Calculated properties

With PBEsol, we obtain for MnNiGa in I4mm a volume of the conventional unit cell (6 atoms) of 71.21 Å³.
With r2SCAN, we obtain for Cs₂InF₅ in P4/mmm a unit cell volume (8 atoms) of 187.9 Å³ and a volume per atom of 23.49 Å³.
With r2SCANh, we obtain for LuTaO4 in P21 a cell volume V of 133.7 Å³ and a number of atoms in the cell of 12.
Calculations on titanium difluoride (TiF₂) in Fm3̄m with r2SCAN yield a unit cell volume (Z = 4) of 136.1 Å³.
Calculations on Cd₄HgS₄Te in Cm with PBEsol yield a unit-cell volume of 528.8 Å³ and a number of formula units Z of 2.
With HSEsol, we obtain for AgScOSe in P4/nmm a cell volume of 128.6 Å³ and a number of formula units Z of 2.
Calculations on YUO₄ in I4₁/amd with PBEsol yield a cell volume V of 296.4 Å³, a number of formula units Z of 4 and a volume per atom of 12.35 Å³.
With r2SCAN, we obtain for calcium tungstate (CaWO₄) in I4₁/a a volume of the unit cell (Z = 4) of 311.7 Å³.
With r2SCAN+rVV10, we obtain for tellurium trioxide (TeO₃) in P4₂/mnm a unit-cell volume of 187.0 Å³ and a number of atoms in the cell of 16.
Calculations on YAl₅N₆ in P2/m with PBE yield a volume of the conventional unit cell of 114.8 Å³ and a number of formula units Z of 1.
Calculations on MgIr₂Sn₂ in P3̄m1 with r2SCAN yield a unit cell volume (5 atoms) of 94.00 Å³ and a volume per atom of 18.80 Å³.
With r2SCAN+D3(BJ), we obtain for HgTcF6 in C2/m (remark: doubtful: two programs disagree under rev-vdW-DF2) a unit cell volume (16 atoms) of 229.8 Å³.
Calculations on ordered MoSnS₂.₅Se₁.₅ in Cm with rev-vdW-DF2 yield a unit cell volume of 538.4 Å³ and a number of atoms in the cell of 24.
Calculations on RaSrNBr in R3̄m with r2SCAN+rVV10 yield a volume of the conventional unit cell (hexagonal axes) of 660.7 Å³ and a number of atoms in the cell of 24.
Calculations on MgAg₂SnS₄ in I222 with PET-OMAD-S (machine-learned potential) yield a conventional cell volume of 351.1 Å³ and a number of atoms in the cell of 16.
With r2SCAN, we obtain for Mn2Ni3Ga in Immm a volume of the conventional unit cell (24 atoms) of 292.1 Å³.